crystal & symmetry & functional & result \\
\hline
C₄H₁₂O₁₄P₂Zn & P1̄ & r2SCAN+rVV10 & distance to the convex hull 83 meV/atom; crystal binding energy relative to isolated atoms 4.52 eV per atom; volumetric mass density 2.27 g/cm3 \\
NdAu₂Al₂ & P4/nmm & DFT (r2SCAN) & nearest-neighbour bond length d(Au–Al) 2.50 Å; nearest-neighbour bond length d(Nd–Al) 3.35 Å \\
Mg₂NbBO₆ & Pnma & DFT (r2SCAN) & unsigned quadrupole coupling constant (QCC) of Nb 76.1 MHz; highest zero-field quadrupole resonance frequency of the Nb nuclei 12.1 MHz; principal EFG component Vzz at the B site -0.65 ×10²¹ V/m²; B-site field-gradient asymmetry parameter 0.96; unsigned quadrupole coupling constant (QCC) of B 0.641 MHz; highest zero-field quadrupole resonance frequency of the B nuclei 0.366 MHz \\
In₂SnCl₄ & C2/m & PET-OMat-S (machine-learned potential) & ΔHf -1.06 eV per atom \\